Formula & Space group & Case & Theory & γ$_{el}$ [mJ/(mol K²)] \\
\hline
TiNb$_{2}$C & P6$_{3}$/mmc, hexagonal & (10$\bar{1}$0) facet, film thickness 8.0 Å & PBEsol+DMFT & 19.240 \\
V$_{2}$CrSi$_{6}$ & C222, orthorhombic & - & PBEsol+DMFT & 17.442 \\
FeCo8 & I4/mmm & - & PBEsol+DMFT & 106.11 \\
ScHfRuIn & P4mm, tetragonal & - & PBEsol+DMFT & 3.012 \\
Pd$_{2}$AgZn & P$\bar{1}$, triclinic & - & PBEsol+DMFT & 2.980 \\
Ag$_{3}$VSe$_{4}$ & Imm2, orthorhombic & - & PBEsol+DMFT & 12.592 \\
BaCuO2 & P4/mmm & - & PBEsol+DMFT & 1.996 \\
Rh3Ir & P63/mmc & - & PBEsol+DMFT & 16.120 \\